compound  symmetry  system  functional  result  measured
Ta4Rh2C  Fd-3m  -  r2SCAN, quasi-harmonic to first order, at constant pressure, with the electrons' part, if any  constant-pressure heat capacity C_p at 300 K computed with the r2SCAN functional 163.8 J/(mol K)  -
NiPSe  No. 198  -  r²SCAN  energy above the convex hull 60 meV/atom; cohesive energy 3.84 eV/atom; density of states at the Fermi energy 0.54 per eV per atom; γ_band 3.78 mJ/(mol K²); crystal density 6.06 g/cm^3  -
delafossite cuprous ferrite (CuFeO2)  -  -  r2SCAN+U  vibrational entropy at 50 K 8.0 J/(mol K); vibrational entropy at 100 K 25.2 J/(mol K); vibrational entropy at 200 K 59.2 J/(mol K); vibrational entropy at 298 K 88.0 J/(mol K); vibrational entropy at 600 K 148.8 J/(mol K); vibrational entropy at 1000 K 198.0 J/(mol K)  standard entropy 88.9 J/(mol K) (298 K)
Sr2PtGa4Sn2  No. 139  -  r²SCAN  energy above the convex hull 134 meV/atom; cohesive energy 3.53 eV/atom; density of states at the Fermi energy 0.29 per eV per atom; γ_band 6.21 mJ/(mol K²); crystal density 7.11 g/cm^3; formation energy with SOC -0.506 eV/atom  -
Na3Cu2NbO6  No. 12  -  a learned potential, harmonic, at constant volume, without any electrons' part, on a structure that the potential relaxed and DFT didn't  harmonic phonon heat capacity at 298 K calculated with a machine-learned potential 241 J/(mol K)  -
V5C3P2  No. 166  on the lattice of Ti5C3P2  PBEsol+DMFT  γ_el 23.56 mJ/(mol K²)  -
Al2AsSb  R3m  -  r²SCAN  wavenumber of the lowest-lying optical phonon at the Brillouin zone centre (negative if imaginary) 64.68 1/cm; mean linear expansion coefficient α at 300 K 4.987 ppm/°C; linear thermal expansivity normal to the c-axis at 300 K 5.273 ppm/°C; linear thermal expansion coefficient parallel to the c axis at 300 K 4.417 ppm/°C; thermodynamic Grüneisen parameter γ_th at 300 K 0.670; isobaric heat capacity C_p at T = 300 K 89.88 J/(mol K)  -
La2AcS3  No. 71  -  r2SCAN+rVV10  energy above the convex hull 7 meV/atom; cohesive energy 6.00 eV/atom; density of states at the Fermi energy 0.56 per eV per atom; γ_band 7.92 mJ/(mol K²); crystal density 6.35 g/cm^3; formation energy with SOC -2.410 eV/atom  -